1. MoTeO6 (R-3), Te vacancy: r2SCAN with HSE06 band edges (remark: further charges may be stable) ZPL energy for hole capture by the -1 charge state 1.52 eV, lattice relaxation energy for hole capture by the -1 charge state 0.67 eV, emission peak energy for radiative hole capture in charge state -1 0.85 eV, free-to-bound emission linewidth at 300 K (hole capture in charge state -1) 0.55 eV
2. CuGaTeS (Cc), Tm on Cu's site: r2SCAN with HSE06 band edges (remark: further charges may be stable) 0–0 transition energy for electron capture starting from charge state +1 0.82 eV, structural relaxation energy after a defect of charge +1 captures an electron 0.52 eV, average phonon energy ⟨ħω⟩ for electron trapping at a defect of charge +1 21 meV, lower limit on the Huang–Rhys factor for electron capture by a center of charge +1 25.4, classical CC-diagram barrier to nonradiative electron trapping by a defect of charge +1 0.04 eV
3. rhombohedral ordered Mg0.5Cd0.5O (R-3m), Mg_i: r2SCAN with HSE06 band edges (remark: further charges may be stable) ZPL energy for hole capture by the +1 charge state 2.75 eV, lattice relaxation energy for hole capture by the +1 charge state 0.69 eV, emission peak energy for radiative hole capture in charge state +1 2.06 eV, free-to-bound emission linewidth at 300 K (hole capture in charge state +1) 0.56 eV
4. orthorhombic lithium tantalum oxide (LiTaO3) (Pnma), V_O, 4c site (0.39, 0.25, 0.69): r2SCAN with HSE06 band edges (remark: further charges may be stable) ZPL energy for hole capture by the +1 charge state 3.77 eV, lattice relaxation energy for hole capture by the +1 charge state 0.88 eV, average phonon energy for hole capture in charge state +1 72 meV, Huang–Rhys factor S (lower bound, hole capture, q = +1) 12.1, ΔEb (classical, nonradiative hole capture, q = +1) 2.37 eV, emission peak energy for radiative hole capture in charge state +1 2.89 eV
5. anatase TiO2 (I41/amd), Pt_i: HSE06 0–0 transition energy for electron capture starting from charge state +5 3.42 eV, structural relaxation energy after a defect of charge +5 captures an electron 0.83 eV, average phonon energy ⟨ħω⟩ for electron trapping at a defect of charge +5 79 meV, lower limit on the Huang–Rhys factor for electron capture by a center of charge +5 10.5, classical CC-diagram barrier to nonradiative electron trapping by a defect of charge +5 2.02 eV, PL peak position for radiative electron capture by the +5 charge state 2.59 eV
6. ScAl7N8 (Cm), Al vacancy, site 2a at 0.51 0 0.01: HSE06 (remark: further charges may be stable) 0–0 transition energy for electron capture starting from charge state -2 2.60 eV, structural relaxation energy after a defect of charge -2 captures an electron 0.65 eV, average phonon energy ⟨ħω⟩ for electron trapping at a defect of charge -2 76 meV, lower limit on the Huang–Rhys factor for electron capture by a center of charge -2 8.5, classical CC-diagram barrier to nonradiative electron trapping by a defect of charge -2 1.48 eV, PL peak position for radiative electron capture by the -2 charge state 1.95 eV
7. 4H-SiC (P63mc), Nb_C, 2a (0, 0, 0.19): HSE06 0–0 transition energy for electron capture starting from charge state +2 1.70 eV
8. orthorhombic potassium strontium fluoride (KSrF3) (Pmmn), V_F, Wyckoff 2b, (x, y, z) = (0.25, 0.75, 0.09): r2SCAN with HSE06 band edges (remark: By its imaginary polar vibration the perfect crystal would distort at 0 K, and these numbers are for the undistorted form) ZPL energy for hole capture by the 0 charge state 6.87 eV, lattice relaxation energy for hole capture by the 0 charge state 1.54 eV, average phonon energy for hole capture in charge state 0 27 meV, Huang–Rhys factor S (lower bound, hole capture, q = 0) 56.4, ΔEb (classical, nonradiative hole capture, q = 0) 4.63 eV, emission peak energy for radiative hole capture in charge state 0 5.33 eV
9. monoclinic Zn2Si2SbAs3 (C2), V_As, 4c site (0.25, 0.27, 0.74): r2SCAN with HSE06 band edges (remark: further charges may be stable) ZPL energy for hole capture by the 0 charge state 0.76 eV, lattice relaxation energy for hole capture by the 0 charge state 0.52 eV
10. orthorhombic calcium tin oxide (Ca2SnO4) (Pbam), Sn_i: r2SCAN with HSE06 band edges (remark: further charges may be stable) ZPL energy for hole capture by the +3 charge state 2.51 eV, lattice relaxation energy for hole capture by the +3 charge state 1.57 eV, average phonon energy for hole capture in charge state +3 50 meV, Huang–Rhys factor S (lower bound, hole capture, q = +3) 31.2, ΔEb (classical, nonradiative hole capture, q = +3) 0.14 eV, emission peak energy for radiative hole capture in charge state +3 0.95 eV
11. AlTaO4 (C2/m), Mg on Al's site: r2SCAN with HSE06 band edges 0–0 transition energy for electron capture starting from charge state 0 4.51 eV, average phonon energy ⟨ħω⟩ for electron trapping at a defect of charge 0 68 meV, lower limit on the Huang–Rhys factor for electron capture by a center of charge 0 18.2, classical CC-diagram barrier to nonradiative electron trapping by a defect of charge 0 2.18 eV, PL peak position for radiative electron capture by the 0 charge state 3.28 eV